* In3 O6 Sc1 (R3, No. 146): MACE-MPA-0+D3(BJ) (machine-learned potential) unit cell volume (hexagonal axes, 30 atoms) 381.0 Å³
* C5 Ta3 Ti3 (Cm, No. 8): r²SCAN cell volume V 254.8 Å³, number of atoms in the cell 22
* tetragonal ZnF₂: r²SCAN conventional cell volume 69.18 Å³, number of formula units Z 2
* Hf1 O6 Sr2 Ti1 (P4/mmm, No. 123): LDA unit-cell volume 124.8 Å³, number of atoms in the cell 10
* Rh3 Ti1 (Pm3̄m, No. 221): r²SCAN cell volume 55.76 Å³, number of formula units Z 1, volume per atom 13.94 Å³
* Mg7ZnV8O16 (P-1): HSE06 unit cell volume 307.5 Å³, number of atoms in the cell 32
* face-centered cubic Cd: r²SCAN unit cell volume 86.72 Å³, number of atoms in the cell 4
* Cs2PtH6 (Fm-3m): GGA-PBEsol volume of the unit cell 693.1 Å³, number of formula units Z 4
* Mg3TeO6 (R3): r2SCAN+rVV10 unit-cell volume (hexagonal axes) 313.2 Å³, number of formula units Z 3, volume per atom 10.44 Å³
* H6 Ru1 Sr1 Zn1 (R3m, No. 160): PET-OMat-S+D3(BJ) (machine-learned potential) cell volume V (hexagonal axes) 285.1 Å³, number of atoms in the cell 27
* Bi1 O3 Sb1 (Pna2₁, No. 33): GGA-PBEsol unit cell volume (20 atoms) 342.7 Å³, volume per atom 17.14 Å³
* Hf3 N4 Ti1 (Pm3̄m, No. 221): LDA unit cell volume 85.79 Å³, number of formula units Z 1
* Mo1 O6 W1 (Amm2, No. 38): rVV10 volume of the unit cell 205.6 Å³, number of formula units Z 2
* Pb2 S1 Sn1 Te2 (I4/mmm, No. 139): GGA-PBEsol unit cell volume 365.8 Å³, number of atoms in the cell 12, volume per atom 30.48 Å³
* In1 La1 Ru1 (P6̄2m, No. 189): PET-OMAD-S (machine-learned potential) conventional cell volume (Z = 3) 199.4 Å³
* β-SiC: WC unit cell volume 84.07 Å³, number of atoms in the cell 8, volume per atom 10.51 Å³